Crystal; Theory; Result
half-Heusler TmNiSb(110)/cuprite Cu2O(110) stack; r2SCAN+rVV10; smallest cross-interface atomic separation 2.16 angstrom
Fm-3m Cu(110) on Fm-3m Tl2PtCl6(110), fit 3; r2SCAN+rVV10; "smallest cross-interface atomic separation 2.34 angstrom; interface dipole barrier -0.931 eV"
C2/m AlNbO4(20-1) on Fd-3m Si(100), fit 2; r2SCAN+rVV10; smallest cross-interface atomic separation 1.73 angstrom
orthorhombic PtSi(100)/cubic SrTiO3(110) stack, coincidence cell 2; r2SCAN+rVV10; "smallest cross-interface atomic separation 1.63 angstrom; interface dipole barrier 1.12 eV"
P63/mmc La(0001) on Pm-3m LaAlO3(110); r2SCAN+rVV10; "smallest cross-interface atomic separation 2.45 angstrom; interface dipole barrier 0.30 eV"
rhombohedral Ti5Al2C3(0001)/spinel ZnCr2O4(111) stack; r2SCAN+rVV10; "smallest cross-interface atomic separation 1.89 angstrom; interface dipole barrier 0.361 eV"
orthorhombic Ti6Ge5(010)/cubic Gd2O3(110) stack; r2SCAN+rVV10; "smallest cross-interface atomic separation 1.86 angstrom; interface dipole barrier 2.33 eV"
cubic Si(111)/fergusonite GdNbO4(22-1) stack; r2SCAN+rVV10; smallest cross-interface atomic separation 1.70 angstrom